{"formula": "GeO₆Si₂", "sg": "C2/c", "case": "F replacing O, site (0.11, 0.12, 0.55), multiplicity 8, Wyckoff letter f", "xc": "r2SCAN with HSE06 band edges", "unpaired electrons (charge +1)": 0.00, "unpaired electrons (charge 0)": 1, "unpaired electrons (charge -1)": 0.00}
{"formula": "Ag₂BeSe₄Sn", "sg": "I4̄", "case": "Sb replacing Sn", "xc": "r2SCAN+rVV10 with HSE06 band edges", "unpaired electrons (charge +1)": 0.00, "unpaired electrons (charge 0)": 1, "unpaired electrons (charge -1)": 0.00}
{"formula": "ordered Sr₀.₅Ca₀.₅CO₃", "sg": "Pmc2₁", "case": "N replacing O, 4c site (0.21, 0.49, 0.04)", "xc": "r2SCAN with HSE06 band edges", "remark": "further charges may be stable", "unpaired electrons (charge 0)": 1, "unpaired electrons (charge -1)": 0.00}
{"formula": "FNSr₂", "sg": "Fd3̄m", "case": "N antisite on the F site", "xc": "r2SCAN with HSE06 band edges", "remark": "further charges may be stable", "unpaired electrons (charge 0)": 2, "unpaired electrons (charge -1)": 1, "unpaired electrons (charge -2)": 0.00}
{"formula": "ErH₂K₃O₁₀Si₃", "sg": "Pnma", "case": "H-site vacancy", "xc": "r2SCAN with HSE06 band edges", "unpaired electrons (charge +1)": 0.00, "unpaired electrons (charge 0)": 1, "unpaired electrons (charge -1)": 0.00}
{"formula": "MoO3", "sg": "Pna21", "case": "interstitial Mo", "xc": "r2SCAN with HSE06 band edges", "remark": "further charges may be stable", "unpaired electrons (charge +6)": 0.00, "unpaired electrons (charge +5)": 1}
{"formula": "Cu2In2Te3S", "sg": "C2", "case": "S vacancy", "xc": "r2SCAN+rVV10 with HSE06 band edges", "unpaired electrons (charge 0)": 0.00, "unpaired electrons (charge -1)": 1}
{"formula": "ordered AgInSe₀.₅S₁.₅", "sg": "C2", "case": "Ni replacing In", "xc": "r2SCAN+rVV10 with HSE06 band edges", "unpaired electrons (charge 0)": 3, "unpaired electrons (charge -1)": 2}
{"formula": "orthorhombic GeS", "sg": "Pnma", "case": "Ga replacing Ge", "xc": "r2SCAN+rVV10 with HSE06 band edges", "unpaired electrons (charge +1)": 0.00, "unpaired electrons (charge 0)": 1, "unpaired electrons (charge -1)": 0.00}
{"formula": "AgGaS₂", "sg": "Pna2₁", "case": "Eu replacing Ag", "xc": "r2SCAN with HSE06 band edges", "remark": "further charges may be stable", "unpaired electrons (charge +1)": 7}
{"formula": "N₃WY", "sg": "C2/c", "case": "N antisite on the W site", "xc": "r2SCAN with HSE06 band edges", "unpaired electrons (charge +3)": 0.00, "unpaired electrons (charge +1)": 0.00, "unpaired electrons (charge 0)": 1, "unpaired electrons (charge -1)": 0.00}
{"formula": "zinc-blende CdS", "sg": "F-43m", "case": "P on S's site", "xc": "r2SCAN with HSE06 band edges", "unpaired electrons (charge +2)": 1, "unpaired electrons (charge +1)": 0.00, "unpaired electrons (charge 0)": 1, "unpaired electrons (charge -1)": 0.00}
{"formula": "AgCu₂PS₄", "sg": "Pmn2₁", "case": "Cl replacing S, Wyckoff 4b, (x, y, z) = (0.22, 0.66, 0.63)", "xc": "r2SCAN with HSE06 band edges", "unpaired electrons (charge +1)": 0.00, "unpaired electrons (charge 0)": 1, "unpaired electrons (charge -1)": 0.00}
{"formula": "AlO₆Y₃", "sg": "Cmc2₁", "case": "O-site vacancy, Wyckoff 8b, (x, y, z) = (0.16, 0.02, 0.27)", "xc": "r2SCAN with HSE06 band edges", "unpaired electrons (charge +2)": 0.00, "unpaired electrons (charge +1)": 1, "unpaired electrons (charge 0)": 0.00, "unpaired electrons (charge -1)": 1}
{"formula": "WMoSe4", "sg": "Cmm2", "case": "interstitial Mo", "xc": "r2SCAN+rVV10 with HSE06 band edges", "unpaired electrons (charge +1)": 1, "unpaired electrons (charge 0)": 0.00, "unpaired electrons (charge -1)": 1}
{"formula": "monoclinic Ba₂O₄Ti", "case": "Ti interstitial", "xc": "r2SCAN with HSE06 band edges", "unpaired electrons (charge +4)": 0.00, "unpaired electrons (charge +3)": 1, "unpaired electrons (charge +2)": 2}
{"formula": "CuGa3As2Te2", "sg": "P-4m2", "case": "Eu on Cu's site", "xc": "r2SCAN+rVV10 with HSE06 band edges", "remark": "further charges may be stable", "unpaired electrons (charge +1)": 7}
{"formula": "In2Te5(I)", "sg": "Cc", "case": "Te vacancy, site 4a at 0.49 0.27 0.74", "xc": "r2SCAN+rVV10 with HSE06 band edges", "remark": "further charges may be stable", "unpaired electrons (charge 0)": 0.00, "unpaired electrons (charge -1)": 1}
{"formula": "ordered Sr₀.₅Ca₀.₅P", "sg": "P6̄2m", "case": "C replacing P, 4h site at (1/3, 2/3, 0.31)", "xc": "r2SCAN+rVV10 with HSE06 band edges", "unpaired electrons (charge +1)": 2, "unpaired electrons (charge 0)": 1, "unpaired electrons (charge -1)": 0.00}
{"formula": "kyanite (Al₂O₅Si)", "sg": "P1̄", "case": "N replacing O, lattice site 2i, frac. coords [0.26, 0.5, 0.72]", "xc": "r2SCAN with HSE06 band edges", "unpaired electrons (charge +3)": 0.00, "unpaired electrons (charge +2)": 1, "unpaired electrons (charge +1)": 0.00, "unpaired electrons (charge 0)": 1, "unpaired electrons (charge -1)": 0.00}
{"formula": "NaW2O5(AsO4)", "sg": "P212121", "case": "Nb on W's site, site 4a at 0.11 0.11 0.65", "xc": "r2SCAN with HSE06 band edges", "unpaired electrons (charge +2)": 1, "unpaired electrons (charge +1)": 0.00, "unpaired electrons (charge -1)": 0.00}
{"formula": "BaP₂Si₂", "sg": "P4₂mc", "case": "Si-site vacancy, Wyck. 4e, frac. coords [0.17, 0.5, 0.61]", "xc": "r2SCAN with HSE06 band edges", "remark": "further charges may be stable", "unpaired electrons (charge +2)": 0.00, "unpaired electrons (charge +1)": 1, "unpaired electrons (charge 0)": 0.00, "unpaired electrons (charge -2)": 0.00}
{"formula": "BiO₆SbSn", "sg": "P3̄1c", "case": "W replacing Sb", "xc": "r2SCAN with HSE06 band edges", "remark": "further charges may be stable", "unpaired electrons (charge +1)": 0.00, "unpaired electrons (charge 0)": 1}
{"formula": "Cs3Y(PO4)2", "sg": "P21", "case": "Y on Cs's site, site 2a at 0.33 0.6 0.96", "xc": "r2SCAN with HSE06 band edges", "remark": "further charges may be stable", "unpaired electrons (charge +2)": 0.00, "unpaired electrons (charge +1)": 1, "unpaired electrons (charge 0)": 0.00}